Simulation summary

PbPtI6 (space group P-31c) | r2SCAN+rVV10 | net magnetic moment: 0.00 μB per formula unit
Na3BaMnO5 (space group P1) | r²SCAN | net magnetic moment: 0.00 μB per formula unit